PET-OMat-S (machine-learned potential) run on 3C-SiC [F-43m] finished: volume of the conventional unit cell = 83.81 Å³, number of atoms in the cell = 8
PET-OMAD-S (machine-learned potential) run on GaIn2P2As [Imm2] finished: volume of the conventional unit cell (Z = 2) = 293.5 Å³